Formula; Space group; Theory; Result
RbSO2F (rubidium fluorosulfite); P21/m, #11; PBEsol+D3; unit-cell volume (10 atoms) 177.5 Å³
Ca3GeSe4; P4/mmm; r²SCAN; "conventional cell volume (8 atoms) 203.1 Å³; volume per atom 25.38 Å³"
CaMg5; F-43m, #216; r²SCAN; cell volume (24 atoms) 618.5 Å³
Ca3NSb; Pm-3m; GGA-PBE; "cell volume V (5 atoms) 115.1 Å³; volume per atom 23.02 Å³"
ZrGe (zirconium monogermanide); Fm-3m, #225; PET-MAD-S 1.6 (machine-learned potential); "volume of the conventional unit cell 163.2 Å³; number of formula units Z 4"
Pb3HfTi2O9; Cmmm; PET-MAD-S 1.6 (machine-learned potential); "unit cell volume 386.8 Å³; number of atoms in the cell 30"
βII-trilithium vanadate; -; r²SCAN; "unit cell volume 168.2 Å³; number of atoms in the cell 16; volume per atom 10.51 Å³"
K2ScTlF6; R3; GGA-PBEsol; "unit cell volume (hexagonal axes, Z = 6) 1075 Å³; volume per atom 17.92 Å³"
CaMnGe; Pnma, #62; r²SCAN; "cell volume (12 atoms) 252.2 Å³; volume per atom 21.02 Å³"
KS8; I4/mmm; r²SCAN+D4; "volume of the conventional unit cell 517.8 Å³; number of atoms in the cell 18"
CoF2 (cobalt difluoride); P42/mnm, #136; HSE; "volume of the unit cell 70.80 Å³; number of formula units Z 2"
Ta8Nb2Al; P-1, #2; r²SCAN; "unit cell volume 196.1 Å³; number of atoms in the cell 11"